{"formula": "matlockite-type BaFI", "sg": "P4/nmm", "xc": "r2SCAN meta-GGA", "E_f [eV/atom]": -3.29}
{"formula": "CsPu2F8", "sg": "C2/m", "xc": "r2SCAN+U", "absolute local spin moment on Pu including SOC [Bohr magnetons]": 3.86, "total spin magnetic moment with spin-orbit coupling [μB per formula unit]": 8.68}